substitutional Te on Ge or Si sites at the Si0.5Ge0.5/Si(001) interface, 1.69×10¹⁴ per cm²
functional: r2SCAN
remark: the alloy is an ordered stand-in
dopant segregation energy (interface minus Si bulk): -0.03 eV
ΔE_seg (Si0.5Ge0.5 bulk → interface): -0.09 eV
dopant energy difference (Si0.5Ge0.5 interior minus Si interior): 0.06 eV

Ge in place of Si at the interface of GaP on Si(001), 1.69×10¹⁴ per cm²
functional: HSE06
dopant segregation energy (interface minus Si bulk): -0.03 eV
band offset shift (GaP − Si): -0.01 eV

interstitial H atom at the interface between C54-TiSi2(111) and the Si(001) substrate, 0.56×10¹⁴ per cm²
functional: r2SCAN
remark: an idealized interface; this method failed its lab check
dopant segregation energy (interface minus Si bulk): -1.90 eV
segregation energy from bulk C54-TiSi2: -0.82 eV
ΔSBH for electrons (doped − undoped): 0.00 eV

aluminum occupying Ge or Si lattice sites at the interface of germanium on (001)-oriented silicon, 1.69×10¹⁴ per cm²
functional: r2SCAN
dopant segregation energy (interface minus Si bulk): -0.65 eV
dopant segregation energy (interface minus Ge bulk): 0.10 eV
transfer energy from bulk Si to bulk Ge: -0.75 eV

Ge_Si substitutional impurity at the NiSi2(001)∥Si(001) interface, 1.69×10¹⁴ per cm²
functional: r2SCAN
remark: an idealized interface; this method failed its lab check
dopant segregation energy (interface minus Si bulk): 0.00 eV
ΔE_seg (NiSi2 bulk → interface): -0.56 eV
dopant energy difference (NiSi2 interior minus Si interior): 0.56 eV
ΔSBH for electrons (doped − undoped): -0.01 eV

N substituting for Ge at the Al(001)/Ge(001) interface, 1.55×10¹⁴ per cm²
functional: HSE06
remark: another sort of site lies lower; an idealized interface; the same calculation in r2SCAN failed its lab check
dopant segregation energy (interface minus Ge bulk): -3.06 eV
ΔSBH for electrons (doped − undoped): 0.03 eV

Ge-for-Ga substitution at the Pt/GaN interface, Pt(311) on GaN(10-10), 0.67×10¹⁴ per cm²
functional: r2SCAN
remark: the reference site may not be converged; an idealized interface; this method failed its lab check on Si and Ge
ΔE_seg (GaN bulk → interface): -0.98 eV

interstitial sodium impurity at the film-substrate interface of Si0.5Ge0.5 on Si(110), 1.19×10¹⁴ per cm²
functional: r2SCAN
remark: the alloy is an ordered stand-in
dopant segregation energy (interface minus Si bulk): -0.27 eV
ΔE_seg (Si0.5Ge0.5 bulk → interface): 0.00 eV
dopant energy difference (Si0.5Ge0.5 interior minus Si interior): -0.27 eV

(010)-oriented ScSi contact on (001)-oriented silicon, with germanium substituted for silicon at the interface, 0.42×10¹⁴ per cm²
functional: r2SCAN
remark: an idealized interface; this method failed its lab check
dopant segregation energy (interface minus Si bulk): -0.16 eV
ΔE_seg (ScSi bulk → interface): -0.08 eV

nitrogen replacing germanium or silicon at the interface of NiSi0.5Ge0.5(010) on Si0.5Ge0.5(001), 1.62×10¹⁴ per cm²
functional: r2SCAN
remark: another sort of site lies lower; a lone dopant may differ; an idealized interface; this method failed its lab check
ΔE_seg (Si0.5Ge0.5 bulk → interface): -1.71 eV
ΔE_seg (NiSi0.5Ge0.5 bulk → interface): -2.57 eV
energy of partitioning from Si0.5Ge0.5 into NiSi0.5Ge0.5: 0.86 eV
ΔSBH for electrons (doped − undoped): -0.04 eV

Ga in place of Ge at the interface of NiGe(010) on Ge(001), 1.55×10¹⁴ per cm²
functional: HSE06
remark: an idealized interface; the same calculation in r2SCAN failed its lab check
dopant segregation energy (interface minus Ge bulk): -0.80 eV
ΔE_seg (NiGe bulk → interface): -0.14 eV
dopant energy difference (NiGe interior minus Ge interior): -0.66 eV

Te incorporated on the N sublattice at the AlN-on-GaN(0001) interface, 2.85×10¹⁴ per cm²
functional: HSE06
ΔE_seg (GaN bulk → interface): -0.01 eV
ΔE_seg (AlN bulk → interface): -1.13 eV
energy of partitioning from GaN into AlN: 1.13 eV

V substituting for Si at the SiO2/4H-SiC(0001) interface, 1.74×10¹⁴ per cm²
functional: HSE06
remark: an idealized interface; this method failed its lab check
E_seg (bulk 4H-SiC → interface): -0.84 eV
dopant-induced potential step at the SiO2/SiC interface (positive when SiO2 bands rise relative to SiC): -0.17 eV